Simulation summary

[r²SCAN] BiGaO4 (P2/c), (111) surface: surface energy = 0.91 J/m²
[GGA-PBEsol] Ba₂PbF₆ (Immm, No. 71), (1 0 0) face, 4.3 Å thick film: surface energy = 0.35 J/m²